DFT results

We ran r²SCAN on neutral nickel on the aluminum site (Ni(Al)) in AlNi3Co3Nb [#38] (periodic cell with 32 atoms) and found that its density of states within about 0.4 eV of the Fermi energy is 0.765 states/eV per atom, its spin polarization ratio near the Fermi energy is -45.72 %, its M_tot per cell is 16.11 μ_B and its maximum local spin moment is 1.414 μ_B. When AlZn2 [#71] is calculated with OFR2, the density of states within about 0.4 eV of the Fermi energy is 0.322 states/eV per atom. When Pd3Pt [#187] is calculated with DFT-LDA, the density of states within about 0.4 eV of the Fermi energy is 1.661 states/eV per atom. We ran GGA-PBEsol on AlTi6SiC4 [#187] and found that its density of states within about 0.4 eV of the Fermi energy is 0.317 states/eV per atom. When a neutral barium vacancy (V(Ba)) in MgSr8Ba2 [#123] (periodic cell with 33 atoms) is calculated with HSE, the density of states within about 0.4 eV of the Fermi energy is 1.214 states/eV per atom. When Sn6Ge14As [#8] (pair arrangement: intermediate) is calculated with r²SCAN, the density of states within about 0.4 eV of the Fermi energy is 0.194 states/eV per atom. We ran HSEsol on L10 MnPt and found that its density of states within about 0.4 eV of the Fermi energy is 0.248 states/eV per atom and its maximum local spin moment is 4.348 μ_B. In experiments on it, the ordered moment is 4.3 μB (for Mn, neutron diffraction). We ran HISS on Ta5HfN6 [#187] and found that its density of states within about 0.4 eV of the Fermi energy is 0.127 states/eV per atom. When Y3Pd2Al7 [R-3m] is calculated with BLYP, the density of states within about 0.4 eV of the Fermi energy is 0.492 states/eV per atom. When MgScAu4Zn2 [R-3m] (R-3m order with 100% unlike pairs) is calculated with r²SCAN, the density of states within about 0.4 eV of the Fermi energy is 0.341 states/eV per atom. We ran GGA-PBEsol on a substitutional aluminum impurity at the rhodium site (Al(Rh)) in Bi2Rh3S2 [#166] (on 1 of 12 sublattice sites) and found that its density of states within about 0.4 eV of the Fermi energy is 0.454 states/eV per atom. When a substitutional ruthenium impurity at the manganese site (Ru(Mn)) in Ga4Mn [#166] (on 1 of 6 sublattice sites) is calculated with r²SCAN, the density of states within about 0.4 eV of the Fermi energy is 0.291 states/eV per atom, the spin polarization ratio near the Fermi energy is 8.68 %, the M_tot per cell is 0.298 μ_B and the maximum local spin moment is 2.188 μ_B. When Zn4Mg6Ba [#187] is calculated with OFR2, the density of states within about 0.4 eV of the Fermi energy is 0.413 states/eV per atom. When AgMn3Ti8 [#123] is calculated with HSE, the density of states within about 0.4 eV of the Fermi energy is 0.666 states/eV per atom. When Al6Ni2Pt3Co [#12] is calculated with r²SCAN (remark: not the ground state), the density of states within about 0.4 eV of the Fermi energy is 0.338 states/eV per atom, the spin polarization ratio near the Fermi energy is -7.10 % and the maximum local spin moment is 1.461 μ_B. We ran optB86b-vdW on ZrMg5 [P2/m] and found that its density of states within about 0.4 eV of the Fermi energy is 0.670 states/eV per atom. When NbRu2Zn [P4/mmm] is calculated with MS-PBEl, the density of states within about 0.4 eV of the Fermi energy is 0.566 states/eV per atom. We ran GGA-PBEsol on IrWO4 [I41md] (-1.6% uniaxial strain along [100]) and found that its density of states within about 0.4 eV of the Fermi energy is 0.448 states/eV per atom, its energy relative to the unstrained structure is 3.003 meV per atom and its stress along the uniaxial loading direction (positive for tension) is -5.279 GPa. We ran HSE on ScV2B6 [P63/mmc] and found that its density of states within about 0.4 eV of the Fermi energy is 0.215 states/eV per atom. When Ge3C4 [R3m] is calculated with SCAN, the density of states within about 0.4 eV of the Fermi energy is 0.115 states/eV per atom. We ran GGA-PBEsol on neutral hafnium on the antimony site (Hf(Sb)) in CuHf5Sb3 [#193] (periodic cell with 36 atoms) and found that its density of states within about 0.4 eV of the Fermi energy is 0.616 states/eV per atom. We ran GGA-PBEsol on a neutral zinc interstitial (Zn(i)) in GaZn3Sr [#107] (periodic cell with 25 atoms) and found that its density of states within about 0.4 eV of the Fermi energy is 0.388 states/eV per atom. We ran r²SCAN+SOC on a substitutional tin impurity at the tellurium site (Sn(Te)) (site 1 of 3) in 1T'-TaTe2 [#12] (with 5.56% tin) and found that its density of states within about 0.4 eV of the Fermi energy is 0.444 states/eV per atom. We ran HSE on Al3Sc9SO2 [#164] (same cell size and shape as Y9Al3SO2) and found that its density of states within about 0.4 eV of the Fermi energy is 0.714 states/eV per atom. We ran HSEsol on a neutral Al vacancy (next to 2 Ag, 4 Al and 6 Ti) in Ti3AgAl4 [P2/m] (32-atom cell) and found that its density of states within about 0.4 eV of the Fermi energy is 0.545 states/eV per atom. We ran GGA-PBEsol on Zr2ScFe2Cu [I4mm] (remark: doubtful: the average over energy may be far from the value at the Fermi level itself, and can even change the other way) and found that its density of states within about 0.4 eV of the Fermi energy is 0.739 states/eV per atom. We ran r²SCAN on In3Al2GaN5As [Cm] (-1.5% uniaxial strain along [010], other dimensions held) and found that its density of states within about 0.4 eV of the Fermi energy is 0.079 states/eV per atom, its energy relative to the unstrained structure is 2.467 meV per atom and its stress along the uniaxial loading direction (positive for tension) is -3.381 GPa. We ran HSE12 on C15 TaV2 [Fd-3m] and found that its density of states within about 0.4 eV of the Fermi energy is 1.026 states/eV per atom. We ran r²SCAN on SnAlMo6 [#200] and found that its density of states within about 0.4 eV of the Fermi energy is 0.488 states/eV per atom, its Voigt–Reuss–Hill shear modulus is 122.2 GPa, its Hill-averaged Young's modulus is 312.1 GPa, its highest phonon frequency at q = 0 for the cell used in the calculation is 329.6 cm^-1, its formation energy referenced to the Pm-3n phases of Mo3Sn and Mo3Al is 4.453 meV per atom and its Poisson's ratio (Voigt–Reuss–Hill average) is 0.278. When CdZnSr3Ba [#38] is calculated with r²SCAN+SOC, the density of states within about 0.4 eV of the Fermi energy is 0.877 states/eV per atom and the formation energy referenced to the Cmmm phases of Ba4ZnCd and Sr4ZnCd is 5.619 meV per atom. When Ruddlesden-Popper Fe2Sr3O6 (sheared by +4.5% between the [001] and [110] axes) is calculated with MS0 (remark: not the ground state), the density of states within about 0.4 eV of the Fermi energy is 0.166 states/eV per atom, the spin polarization ratio near the Fermi energy is -49.49 % and the maximum local spin moment is 3.874 μ_B. When ZrTiCN [#160] is calculated with BLYP, the density of states within about 0.4 eV of the Fermi energy is 0.309 states/eV per atom.